DFT results

PdCrO4 in No. 63
functional: DFT (r2SCAN)
d_NN(Cr–O): 1.62 Å
d_NN(Pd–O): 2.09 Å

TaWMo6 in P4/mmm
functional: DFT (r2SCAN)
smallest molybdenum–molybdenum separation d_min: 2.74 Å
d_NN(W–Mo): 2.74 Å
d_NN(Ta–Mo): 2.75 Å

SrCaSn2Te4 in P2/m
functional: r2SCAN+rVV10
d_NN(Sn–Te): 3.17 Å
d_NN(Ca–Te): 3.21 Å
d_NN(Sr–Te): 3.28 Å

Ba4SrPt in No. 63
functional: DFT (r2SCAN)
d_NN(Ba–Pt): 3.06 Å
d_NN(Ba–Sr): 4.42 Å

Li8NpTe6 in R-3
functional: r2SCAN+rVV10
d_NN(Li–Te): 2.75 Å
d_NN(Np–Te): 3.06 Å

KScI4 in No. 15
functional: r2SCAN+rVV10
d_NN(Sc–I): 2.81 Å
d_NN(K–I): 3.42 Å

YPd4Ag in F-43m
functional: DFT (r2SCAN)
smallest palladium–palladium separation d_min: 2.64 Å
d_NN(Pd–Ag): 3.10 Å
d_NN(Y–Pd): 3.10 Å

RbAgBrCl2 in No. 123
functional: r2SCAN+rVV10
d_NN(Ag–Cl): 2.54 Å
d_NN(Ag–Br): 2.64 Å
d_NN(Rb–Br): 3.59 Å

Ni3GeSe5 in P2/m
functional: DFT (r2SCAN)
d_NN(Ni–Se): 2.37 Å
d_NN(Ni–Ge): 2.45 Å

RbLiTlI3 in P21/m
functional: r2SCAN+rVV10
d_NN(Li–I): 2.70 Å
d_NN(Tl–I): 3.44 Å
d_NN(Rb–I): 3.60 Å

La4AsTe3 in No. 166
functional: r2SCAN+rVV10
d_NN(La–As): 3.06 Å
d_NN(La–Te): 3.20 Å

Ag2CoF6 in No. 136
functional: DFT (r2SCAN)
d_NN(Co–F): 1.83 Å
d_NN(Ag–F): 2.18 Å

AgBrF5 in No. 2
functional: r2SCAN+rVV10
d_NN(Br–F): 1.84 Å
d_NN(Ag–F): 2.04 Å

Cs2NaPuF6 in Fm-3m
functional: r2SCAN+U
d_NN(Pu–F): 2.29 Å
d_NN(Na–F): 2.31 Å
d_NN(Cs–F): 3.25 Å

Na2SiN2 in No. 60
functional: DFT (r2SCAN)
d_NN(Si–N): 1.76 Å
d_NN(Na–N): 2.38 Å

Dy3CuSiS7 in No. 173
functional: DFT (r2SCAN)
d_NN(Si–S): 2.10 Å
d_NN(Cu–S): 2.22 Å
d_NN(Dy–S): 2.75 Å